Calculated properties

Calculations on amorphous Sc0.7Si0.3ON0.43/GaN with r2SCAN with hybrid band edges (remark: a learned potential made the glass) yield a hole barrier of -0.036 eV. Calculations on CsCe2NiS5 [Immm] with r2SCAN meta-GGA yield a field gradient Vzz (Cs) of 5.43 ×10²¹ V/m², a field gradient's asymmetry (Cs) of 0.86, a quadrupole coupling size (Cs) of 0.451 MHz, a highest NQR line (Cs) of 0.089 MHz, a field gradient Vzz (Ni) of -7.98 ×10²¹ V/m² and a field gradient's asymmetry (Ni) of 0.20.